Computed values

According to r2SCAN, Cu2WBa (Pmma, #51) has a volume of the conventional unit cell (Z = 20) of 1831 Å³.

According to MACE-MPA-0 (machine-learned potential), Ru6WMoGe8 (R3, #146) has a unit cell volume (hexagonal axes) of 707.2 Å³ and a number of formula units Z of 3.

At the r2SCAN level, Ag5Si (P-62m, #189) shows a unit cell volume (6 atoms) of 100.9 Å³.

At the HSE06+D3 level, As4O2SeS3 (Cm) shows a unit cell volume of 394.6 Å³ and a number of atoms in the cell of 20.

According to HSE06, VNbCu2O6 (R3, #146) has a cell volume V (hexagonal axes) of 328.5 Å³ and a number of atoms in the cell of 30.

At the MACE-MPA-0 (machine-learned potential) level, Ta (I4/mmm) shows a unit cell volume of 37.08 Å³ and a number of atoms in the cell of 2.

At the HSE06 level, AgBiP2S6 (P-1) (remark: it relaxed far from the starting structure) shows a cell volume V (Z = 2) of 483.0 Å³ and a volume per atom of 24.15 Å³.

According to SevenNet-l3i5 (machine-learned potential), NbTaSc2O8 (P2, #3) has a conventional cell volume of 144.5 Å³ and a number of atoms in the cell of 12.

At the r2SCAN level, V16SbSe15 (Cm) shows a unit cell volume (Z = 2) of 1191 Å³.

At the PET-OMAD-S (machine-learned potential) level, In4AgCu3ZrHf3Mg4 (R3m, #160) shows a volume of the unit cell (hexagonal axes) of 901.2 Å³, a number of formula units Z of 3 and a volume per atom of 18.78 Å³.

At the r2SCAN+rVV10 level, Ba3ScTe5 (P63/mcm) shows a unit cell volume (Z = 2) of 617.0 Å³.

According to MACE-MPA-0 (machine-learned potential), Ni2CoTeO6 (R3, #146) has a unit cell volume (hexagonal axes, 30 atoms) of 328.5 Å³ and a volume per atom of 10.95 Å³.

According to PBEsol, CsCl-type RhMn has a volume of the conventional unit cell of 26.67 Å³ and a number of atoms in the cell of 2.

According to optPBE-vdW, Sn4AgNi2 (R-3m, #166) has a volume of the conventional unit cell (hexagonal axes, Z = 3) of 439.1 Å³.

According to PBEsol, ZnMgRb2F6 (P4/mmm, #123) has a unit cell volume (10 atoms) of 136.1 Å³.

At the rev-vdW-DF2 level, PtHo2Br2 (R-3m, #166) shows a unit cell volume (hexagonal axes) of 409.3 Å³, a number of atoms in the cell of 15 and a volume per atom of 27.29 Å³.

At the r2SCAN+rVV10 level, BiCdCs (P4/nmm, #129) shows a volume of the conventional unit cell (Z = 2) of 227.6 Å³.

At the r2SCAN+rVV10 level, Au2MoO6C (P-1, #2) shows a conventional cell volume (Z = 4) of 571.2 Å³.

At the MACE-MPA-0 (machine-learned potential) level, ScBi (scandium bismuthide) (Pm-3m, #221) shows a volume of the conventional unit cell (2 atoms) of 51.62 Å³ and a volume per atom of 25.81 Å³.

According to r2SCAN, NiErSi3 (Cmmm, #65) has a unit-cell volume (Z = 4) of 318.4 Å³.

At the PBEsol level, PtCaSe6 (P-1, #2) shows a unit-cell volume (Z = 1) of 217.4 Å³.

According to r2SCAN, SrAgAu2Zn (I-4m2) has a volume of the conventional unit cell (Z = 2) of 221.5 Å³.

At the r2SCAN level, Bi2ZnK2Cs2 (R-3m, #166) shows a volume of the conventional unit cell (hexagonal axes) of 1043 Å³ and a number of formula units Z of 3.

According to HSE06, NaBiTi2O6 (sodium bismuth titanate) (Pmm2, #25) has a volume of the conventional unit cell (Z = 1) of 127.8 Å³.

According to HSE06+D3(BJ), Ag2BrI3 (Pm) (remark: doubtful: it relaxed to a cell whose proportions differ from the given one's by over 8%) has a unit cell volume of 182.5 Å³, a number of formula units Z of 1 and a volume per atom of 30.42 Å³.

At the r2SCAN level, In3Er2TlO9 (P63cm, #185) shows a unit cell volume of 414.6 Å³ and a number of atoms in the cell of 30.

At the r2SCAN+rVV10 level, delafossite silver aluminate (R-3m, #166) shows a unit cell volume (hexagonal axes) of 130.9 Å³ and a number of formula units Z of 3.

According to r2SCAN+rVV10, Pd3CoMoP5 (P2, #3) has a cell volume V of 1192 Å³, a number of atoms in the cell of 80 and a volume per atom of 14.90 Å³.

At the MACE-MPA-0 (machine-learned potential) level, tetragonal TiSnO3 (P4mm, #99) (remark: doubtful: it relaxed to a cell whose proportions differ from the given one's by over 8%) shows a conventional cell volume (Z = 1) of 73.51 Å³.

At the PBE level, V4Co2C (Fd-3m) shows a unit cell volume (Z = 16) of 1285 Å³.

According to r2SCAN, AgScZrTiTe6 (P312) has a cell volume (10 atoms) of 301.0 Å³ and a volume per atom of 30.10 Å³.

According to r2SCAN+rVV10, Mn3Na2O7 (P-1, #2) has a unit cell volume of 265.4 Å³ and a number of formula units Z of 2.